BeRh2Ge (No. 225) by r2SCAN+rVV10 -> unit cell volume 193.9 Å³, number of formula units Z 4
ZnK2GeCl6 (No. 146) by MS-B86bl -> unit cell volume (hexagonal axes) 1149 Å³, number of formula units Z 3
Al3Co4Fe (No. 229) by DFT-PBE -> unit cell volume 185.1 Å³, number of formula units Z 2
NbTlNa2O4 (No. 121) by DFT-PBEsol -> unit cell volume (16 atoms) 260.5 Å³, volume per atom 16.28 Å³
LiYO2 (No. 194) by DFT-r2SCAN -> unit cell volume 120.3 Å³, number of atoms in the cell 8
Ru4PrSb12 (No. 204) by DFT-r2SCAN -> unit cell volume 813.3 Å³, number of formula units Z 2
MnNi4Pt5 (Pmmm) by DFT-r2SCAN -> unit cell volume 134.4 Å³, number of formula units Z 1
Ir4Sb4TeS3 (R3) by LAK -> unit cell volume (hexagonal axes) 743.2 Å³, number of atoms in the cell 36